Calculated properties

## WMo2O6 in #150
Boltzmann equation in r2SCAN+U results
κ_C/(κ_P + κ_C) at room temperature (r2SCAN+U phonon BTE): 1.91 %
r2SCAN+U BTE mode-averaged phonon linewidth normalized by frequency at room temperature: 0.81 %

## GeVO4 in #109
Boltzmann equation in r2SCAN+U results
κ_C/(κ_P + κ_C) at room temperature (r2SCAN+U phonon BTE): 3.48 %
r2SCAN+U BTE mode-averaged phonon linewidth normalized by frequency at room temperature: 1.52 %